Simulation summary

intermetallic TaCo5 (Cmmm) by PBEsol+DMFT -> γ 56.322 mJ/(mol K²)